Calculated properties

Calculations on HfInAgS4 (space group P4_122, tetragonal) with r2SCAN+rVV10 yield a unit cell volume (Z = 4) of 628.3 Å³.
Calculations on CoIr3Sb4Te4 (space group R3) with LDA+U yield a unit cell volume (hexagonal axes) of 757.9 Å³, a number of atoms in the cell of 36 and a volume per atom of 21.05 Å³.
Calculations on AgCuAlInTe4 (space group I-4) with HSE03 yield a unit cell volume (Z = 2) of 491.6 Å³.
Calculations on TaAs (space group P-6m2) with DFT (r2SCAN) yield a unit cell volume (2 atoms) of 34.70 Å³.
With r2SCAN+rVV10, we obtain for LiRbTeI6 (space group P312, trigonal) a unit cell volume (9 atoms) of 390.8 Å³.
Calculations on LaCuIn (space group P63/mmc) with hybrid DFT (HSE06) yield a unit cell volume of 150.3 Å³ and a number of atoms in the cell of 6.
With PET-OMat-S (machine-learned potential), we obtain for AlZnAg2Te4 (space group C2, monoclinic) a unit cell volume (Z = 2) of 495.7 Å³.
With PET-MAD-S 1.6 (machine-learned potential), we obtain for ordered Ga0.5Al0.5As0.5Sb0.5 (space group Pmm2, orthorhombic) a unit cell volume of 103.7 Å³ and a number of atoms in the cell of 4.